First-principles data

Al₅La₆Zn in Cmmm | DFT-r2SCAN | ε_1 at 633 nm: -1.8 | imaginary part of the dielectric function at 633 nm: 22
weberite-type Gd₃NbO₇ in C222₁ | DFT-r2SCAN | stiffness matrix element C44: 98.9 GPa | stiffness matrix element C55: 86.5 GPa | stiffness matrix element C66: 67.6 GPa
anhydrite (calcium sulfate), under uniaxial strain of +0.8% in the [100] direction | DFT-PBEsol | frequency of the lowest Γ-point optical mode (negative values denote imaginary frequencies): 59.07 1/cm | Tr(κ_L)/3 at 300 K: 4.753 W m⁻¹ K⁻¹ | κ_l,avg (300 K, no isotope scattering): 4.795 W m⁻¹ K⁻¹; vs expt.: unstrained CaSO4 (anhydrite, Cmcm): thermal conductivity 4.76 W/(m K) (polycrystal, 298 K)
Ba6BiTe2I3 in C2/m | r2SCAN+rVV10 | V/N: 43.3 Å³ per atom
RuPd in P4/nmm | DFT-HSE06 | theoretical band-gap energy: 0.00 eV
europium orthochromite (CrEuO₃) | r2SCAN+U | 5d-projected electron count per Eu site in the occupied bands: 1.1 | centre of gravity of the occupied Eu 5d states with respect to the Fermi energy: -3.82 eV | 4f-projected electron count per Eu site in the occupied bands: 6.3 | centre of gravity of the occupied Eu 4f states with respect to the Fermi energy: -1.18 eV | 3d-projected electron count per Cr site in the occupied bands: 4.1 | centre of gravity of the occupied Cr 3d states with respect to the Fermi energy: -2.53 eV
Ba₂GeS₁₀Sb₄ in P4₂/mbc, S vacancy (V_S), Wyckoff position 16i (0.02, 0.32, 0.13) | r2SCAN+rVV10 with HSE06 band edges (remark: further charges may be stable) | E(2+/0) - E_VBM: 0.61 eV | E_CBM - E(2+/0): 1.25 eV
LaPdPt2Ga2 in P-3m1 | DFT-r2SCAN | ε″ (interband, 0.5 eV): 74 | ε″ (interband, 0.75 eV): 61 | ε″ (interband, 1 eV): 40 | ε″ (interband, 1.25 eV): 25 | ε″ (interband, 1.5 eV): 17 | ε″ (interband, 2 eV): 17
wurtzite-stannite Ag₂S₄SiZn | DFT-r2SCAN | distance to the convex hull: 14 meV atom⁻¹ | cohesion energy: 3.56 eV/atom | calculated density: 4.37 g/cm^3; vs expt.: Ag2S4SiZn (monoclinic, Pc): density 4.366 g/cm³ (calculated from X-ray cell)
GaH₆Y in R-3m | PET-OMAD-S (machine-learned potential) | frequency of the lowest Γ-point optical mode (negative values denote imaginary frequencies): -91.79 1/cm
CaFeRuB2 in I-4m2 | DFT-r2SCAN (remark: metallic, and in good metals electrons carry most of the heat) | B/G ratio: 1.49 | longitudinal elastic wave velocity (v_l): 5.75 km/s | shear wave velocity: 3.43 km/s | Debye-averaged speed of sound: 3.79 km/s | Debye temperature: 465 K | minimum lattice thermal conductivity κ_min: 1.2 W m⁻¹ K⁻¹
AsBa₄BiO₈ in Cmmm, under uniaxial strain of -0.75% in the [100] direction | DFT-PBEsol | frequency of the lowest Γ-point optical mode (negative values denote imaginary frequencies): -56.82 1/cm
BaGePdSi₂ in I4mm | DFT-r2SCAN | V/N: 20.7 Å³ per atom
Al₂CrIr₂NiV₂ in P-4m2 | DFT-r2SCAN | principal EFG component V_zz at the Al site: -0.77 ×10²¹ V/m² | η_Q(Al): 0.57 | absolute value of eQV_zz/h at the aluminum nucleus: 2.74 MHz | highest ν_NQR(Al): 0.778 MHz
hcp nickel | DFT-r2SCAN (remark: without LO-TO splitting) | highest optical phonon frequency at Γ: 287 1/cm
Fe4AlSi3 in R3, (11-20) surface | DFT-r2SCAN | γ_surf: 2.12 J m⁻²
GeS₂Se₂Sr₂ in P2₁/m | r2SCAN+rVV10 shifted to the HSE06 gap | long-wavelength limit of the optical refractive index n_∞: 2.31 | optical dielectric constant: 5.33 | index of refraction n for 589 nm light: 2.43 | static electronic birefringence: 0.116 | optical anisotropy Δn (589 nm): 0.137 | direct absorption onset at α = 1 μm⁻¹: 3.01 eV
Cl₆Cs₂LiRu in P-3m1 | r2SCAN+rVV10 | highest phonon frequency ω_max: 372 1/cm | ω_LO,max at Γ: 372 1/cm | phonon band centre: 160 1/cm | Debye temperature from the mean phonon frequency: 307 K | maximum phonon gap: 27 1/cm | zero-point energy (ZPE): 29.8 meV atom⁻¹
kieserite (MgSO₄·H₂O), substitutional Cu on the Mg site (Cu_Mg), in the growth regime where the defect forms most readily | r2SCAN with HSE06 band edges | E_form at the VBM (q = -1): 4.54 eV
Fe₄NiPt in P6/mmm, +2% biaxial strain parallel to (0001) | r2SCAN+rVV10 (remark: doubtful) | strain-induced change in total energy: 12.62 meV atom⁻¹ | half-trace of the in-plane stress tensor (compression negative): 7.925 GPa
Al₂Br₈Zn in C2/m | r2SCAN+rVV10 | d_NN(Al–Br): 2.26 angstrom | d_NN(Zn–Br): 2.59 angstrom
amorphous Si3N4, interstitial B, mean over sites | DFT-HSE06 (remark: this method missed its lab check in oxides; a learned potential made the glass; often inside a band) | vertical trap level above the valence band edge for q = +2 → +3: -0.67 eV | vertical transition level (+2 → +3), depth below the conduction band minimum: 4.84 eV
amorphous B₂O₃-doped SiO₂ (17.6 mol% B₂O₃) | r2SCAN+rVV10 (remark: a learned potential made the glass) | vibrational specific heat (harmonic, T = 100 K): 0.280 J/(g K) | vibrational specific heat (harmonic, T = 150 K): 0.429 J/(g K) | vibrational specific heat (harmonic, T = 200 K): 0.559 J/(g K) | vibrational specific heat (harmonic, T = 250 K): 0.670 J/(g K) | vibrational specific heat (harmonic, T = 300 K): 0.765 J/(g K) | vibrational specific heat (harmonic, T = 400 K): 0.917 J/(g K)
BeMgSe₂ in Cm, electrons | HSE06 + spin-orbit coupling | (PF/τ)_max (300 K): 9.4 ×10¹⁰ W/(m K² s) | (PF/τ)_max (600 K): 27 ×10¹⁰ W/(m K² s) | (PF/τ)_max (900 K): 46 ×10¹⁰ W/(m K² s)
PtRuSc₂ in P4/mmm | DFT-r2SCAN | avg. Bader charge (Sc): 1.58 e | avg. Bader charge (Ru): -1.52 e | avg. Bader charge (Pt): -1.63 e
BiScZr in I4/mmm | DFT-PBEsol | frequency of the lowest Γ-point optical mode (negative values denote imaginary frequencies): 61.79 1/cm
La₀.₆₂₅Ca₀.₃₇₅VO₃ in Pnma, random alloy | r2SCAN+U | mixing energy per atom (ΔE_mix): -5.2 meV atom⁻¹ | enthalpic interaction parameter: -0.111 eV per shared site | net spin magnetization: 0.00 Bohr magnetons per atom | calculated density: 5.73 g/cm^3 | relative volume of mixing ΔV_mix/V_Vegard: 0.2 %
Mg24Zn4PdV3O32 in Immm | r2SCAN+U | E_f: -2.68 eV/atom
monoclinic silver carbonate, electrons | HSE06 + spin-orbit coupling | (PF/τ)_max (600 K): 13 ×10¹⁰ W/(m K² s) | (PF/τ)_max (900 K): 23 ×10¹⁰ W/(m K² s)
BaCuFSe(102) slab in P4/nmm | DFT-r2SCAN | γ_surf: 0.44 J m⁻²
V3Si on Si(001), with segregated Er | r2SCAN with HSE06 band edges (remark: this method failed its lab check; 4f levels left out) | electron barrier height: 0.32 eV | hole barrier height: 0.80 eV
Cs₂Se₂SnTe₂Zn in C2 | DFT-PBEsol | m_h* (harmonic average over directions): 0.538 m₀ | G_VRH: 9.43 GPa | Young's modulus (Voigt–Reuss–Hill average): 24.23 GPa | highest zone-center phonon frequency of the computed cell: 225.3 1/cm | ΔE_mix vs. I-42m Cs₂ZnSnTe₄ and I-42m Cs₂ZnSnSe₄: 13.71 meV atom⁻¹ | Poisson's ratio (Voigt–Reuss–Hill average): 0.285